DFT results

DFT (r2SCAN) predicts that FeIr₄ intermetallic (I4/m) has an elongation of the Wulff shape of 1, an equilibrium crystal shape (ECS) flatness of 1.01, an area-averaged γ of the equilibrium crystal shape (ECS) of 2.532 J m-2, a nanoparticle formation energy (size 5 nm) of 0.211 eV/atom and an equilibrium morphology sphericity of 0.91.
DFT (r2SCAN) predicts that SrYBO₄ (P2₁/m) has a DOS effective mass m_d* of the conduction band of 1.9 m_e, a CB effective density of states at 300 K of 6.7e+19 cm⁻³, an energy distance from the lowest conduction band to the next of 1.25 eV, a m_h of 2.3 m_e, a density of states effective mass of holes of 5.0 m_e and an effective density of states for holes at T = 300 K of 2.8e+20 cm⁻³.
r2SCAN+SOC gives LaY2N3 (C2/m) (remark: The undoped crystal's own electrons and holes change the coefficient by 10 μV/K or more up to 10¹⁸ per cm³ at 600 K and up to 10¹⁹ at 900 K, and the second set's often at heavier doping and lower temperature too. Those values, of which some even have their sign reversed, hang on the gap, and on giving electrons and holes the same relaxation time. r2SCAN usually makes a gap too narrow. HSE06 gives these bands a gap of 1.04 eV) a σ/τ at zero doping and T = 300 K of 3.8e-05 ×10¹⁸ per Ω m s, a σ/τ at zero doping and T = 600 K of 0.044 ×10¹⁸ per Ω m s and a σ/τ at zero doping and T = 900 K of 0.60 ×10¹⁸ per Ω m s.
DFT (r2SCAN) predicts that V4GaC2 (Cmcm) has a mean V Bader volume of 9.6 Å³, a mean Ga Bader volume of 17.7 Å³ and a mean C Bader volume of 11.2 Å³.
DFT (r2SCAN) predicts that calcium gold boride (CaAu₃B) (P4mm) has a mass density of 11.99 g cm⁻³, an average nearest-neighbor distance ⟨d_NN⟩ of 2.387 Å, an a of 4.384 Å, a c lattice constant of 4.624 Å and an average first-shell bond length around the Au site of 2.243 Å.
DFT (r2SCAN) predicts that strontium lanthanum tantalum oxide (Sr₂LaTaO₆) (P2₁/c) has a calculated E_gap of 4.3 eV.
DFT (r2SCAN) gives EuRu₂GeAs (I4mm) a DOS(E_F) of 0.62 per eV per atom.
r2SCAN+rVV10 predicts that melt-quenched amorphous Zn₀.₅₇Sn₀.₄₃Ox (remark: a learned potential made the glass) has a vibrational specific heat (harmonic, T = 500 K) of 0.493 J/g·K and a vibrational specific heat (harmonic, T = 600 K) of 0.508 J/g·K.
r2SCAN+U+rVV10 predicts that Co₅(TeO₃)₄Cl₂ (C2/c) has a Cl 3p PDOS per atom integrated over occupied states of 5.6, a centre of gravity of the occupied Cl 3p states with respect to the top of the valence band of -2.03 eV, an O 2p PDOS per atom integrated over occupied states of 5.1 and a centre of gravity of the occupied O 2p states with respect to the top of the valence band of -3.40 eV.
DFT (r2SCAN) predicts that Ca₁₀(AsO₄)₆(CO₃) (P1) has an electron effective mass in a direction tilted 9 degrees from the perpendicular to the ab plane of 0.48 m_e, a conduction-band effective mass at 11° to the b direction of 0.52 m_e and a m_e* (6° from [100]) of 0.56 m_e.
DFT (r2SCAN) gives K₂S₂O₇ (potassium pyrosulphate) (C2/c) an energy above the hull (EAH) of 0.0 meV/atom, a cohesive energy of 4.31 eV/atom and a mass density of 2.58 g cm⁻³. When K2S2O7 (C2/c) is measured, the density is 2.512 g/cm³ (298 K).
DFT (r2SCAN) gives Pd2HfAl (P63/mmc) an elastic shear modulus of 58.4 GPa, a Young's modulus E of 157 GPa, a Poisson coefficient of 0.34, a mass density of 10.3 g cm⁻³, a bulk modulus of elasticity of 166 GPa and an A_U of 0.15.
DFT (r2SCAN) gives D011 nickel trialuminide a superconducting critical temperature T_c at μ* = 0.10 of 0.24 K and a superconducting critical temperature T_c at μ* = 0.16 of 0.00 K.
DFT (r2SCAN) gives ScHfCuZn intermetallic (P4mm) a real part ε_1 of the complex permittivity for 633 nm light of 0.04 and an optical dielectric constant (imaginary part, 633 nm) of 17.
r2SCAN+rVV10 predicts that Cmcm BaZnOS(010) deposited on C2/m Ga₂O₃(100) has a work per unit area to separate the interface into two free surfaces of 0.374 J m-2, a shortest interatomic distance across the interface of 2.62 Å and an interface dipole potential of -0.628 eV.
DFT (r2SCAN) predicts that SrZnGaGe2 (I-4m2) has a ΔE_f of -0.4 eV/atom.
DFT (r2SCAN) gives erbium ruthenium germanide (Er₂Ru₃Ge₅) (Ibam) a reflectance at 450 nm of 44 %, a reflectance at 550 nm of 45 %, a reflectance at 633 nm of 43 % and a reflectance at 650 nm of 44 %.
DFT (r2SCAN) predicts that Cs2AgSc3F12 (R-3m) has an energy above the hull (EAH) of 24 meV/atom, a cohesive energy of 5.16 eV/atom and a mass density of 3.78 g cm⁻³.
r2SCAN+rVV10 with HSE06 band edges gives Pm3̄m Sr₃BiN(110) on top of P2₁/m ZrSe₃(001) an E_c(Sr₃BiN) - E_c(ZrSe₃) of 0.38 eV.
DFT (r2SCAN) predicts that YRhSn intermetallic (P6̄2m) has a V_zz at the Y nucleus of -2.68 ×10²¹ V/m², an EFG asymmetry (Y) of 0.91, a V_zz at the Sn nucleus of -8.11 ×10²¹ V/m² and an EFG asymmetry (Sn) of 0.51.
DFT (r2SCAN) predicts that K₂TiO₃ (potassium metatitanate) (Cmcm) (for T = 300 K) has a κ_lat of 2.5 W/(m K), an isotopically pure lattice thermal conductivity of 2.5 W/(m K), a phonon thermal conductivity for a grain size of 100 nm of 2.3 W/(m K), a phononic thermal diffusivity of 1.2 mm²/s, a constant-volume heat capacity of 2.13 MJ/(m³ K) and a heat-capacity-weighted anharmonic linewidth (% of frequency) of 6.9.
DFT (r2SCAN) gives La8Ni2Ru (C2/m) a volume per atom of 32 Å3/atom.
DFT (r2SCAN) predicts that Pt₄Cu₃ intermetallic (R3) has an elastic shear modulus of 63.2 GPa, a Young's modulus E of 173 GPa, a Poisson coefficient of 0.37, a mass density of 16.6 g cm⁻³, a bulk modulus of elasticity of 222 GPa and an A_U of 0.89.
DFT (r2SCAN) gives Ca2MgNi4Sb3 (P-4m2) an ε_2^inter(0.5 eV) of 56, an ε_2^inter(0.75 eV) of 27, an ε_2^inter(1 eV) of 22, an ε_2^inter(1.25 eV) of 16, an ε_2^inter(1.5 eV) of 14 and an ε_2^inter(2 eV) of 9.3.